Calculated properties

Crystal, Symmetry, Functional, Result
holmium copper germanide Ho2CuGe3, "P3m1, trigonal", DFT-r2SCAN, "root-mean-square Fermi speed ⟨v_F²⟩^(1/2) 6.91 10⁵ m/s; plasma frequency anisotropy ω_p,mid/ω_p,min 2.3"
scandium titanium telluride ScTiTe2, "P-3m1, trigonal", DFT-r2SCAN, root-mean-square Fermi speed ⟨v_F²⟩^(1/2) 2.57 10⁵ m/s; unscreened plasma frequency along a 2.05 eV; b-axis plasma energy ħω_p 2.05 eV; plasma frequency for light polarized along c 1.73 eV
LiCu4Sn intermetallic, "F-43m, cubic", DFT-r2SCAN, root-mean-square Fermi speed ⟨v_F²⟩^(1/2) 6.67 10⁵ m/s; unscreened plasma frequency along a 6.33 eV; b-axis plasma energy ħω_p 6.33 eV; plasma frequency for light polarized along c 6.33 eV
Ti3Bi2, R-3m, DFT-r2SCAN, root-mean-square Fermi speed ⟨v_F²⟩^(1/2) 2.46 10⁵ m/s; unscreened plasma frequency along a 2.14 eV; b-axis plasma energy ħω_p 2.14 eV; plasma frequency for light polarized along c 1.35 eV